Computed values

LaTiNbIr₂ in #119 | DFT (r2SCAN) | cell volume (10 atoms): 206.3 Å³
CaH2 in Fm-3m | DFT (PBEsol) | cell volume (Z = 4): 154.6 Å³
Co₃Ni in #166 | AM05 | cell volume (hexagonal axes): 124.0 Å³ | number of atoms in the cell: 12 | volume per atom: 10.34 Å³
HoYRu₂B₄ in #26 | DFT (r2SCAN) | cell volume: 197.6 Å³ | number of atoms in the cell: 16
Na2O in Pn-3m | MACE-MPA-0 (machine-learned potential) | cell volume (Z = 2): 126.7 Å³ | volume per atom: 21.12 Å³
Sc₂CuAl₃ in #156 | DFT (PBEsol) | cell volume: 103.7 Å³ | number of atoms in the cell: 6 | volume per atom: 17.28 Å³
CdHgTe₂ in #115 | DFT-LDA | cell volume: 133.2 Å³ | number of formula units Z: 1
Mg₂CdZn₂Se₅ in #119 | DFT (PBEsol) | cell volume: 498.9 Å³ | number of atoms in the cell: 20 | volume per atom: 24.95 Å³